Computed values

With MACE-MPA-0 (machine-learned potential), we obtain for YbGdCu4 in I-4m2 (remark: doubtful) an excess enthalpy over a mechanical mixture of Fd$\bar{3}$m YbCu$_{2}$ and Fd$\bar{3}$m GdCu$_{2}$ of -3.189 meV/atom.